Compound	Space group	Case	Method	Result
BaTaF7	Pa-3	-	DFT (r2SCAN)	static dielectric constant 10.0
Ba2ZnHfSnO3	P4/nmm	(001) surface	DFT (r2SCAN)	work function 2.21 eV
NaBaCrF6	P312	-	r2SCAN+U	effective density of valence states at 300 K 2.7e+21 per cm³; distance to the next valence band of its spin 0.00 eV; distance to the valence top of the other spin 2.31 eV
Pt2CuIn	Pmmm	-	PET-OMat-S (machine-learned potential)	elastic Debye temperature 254.7 K